Ni3Sn-type LaAl3 (P63/mmc) by DFT-r2SCAN → modulus of rigidity 43 GPa, elastic modulus 105 GPa
trigonal Mn2Co3Si (P-3m1) by DFT-r2SCAN → net spin moment 1.5 Bohr magnetons per atom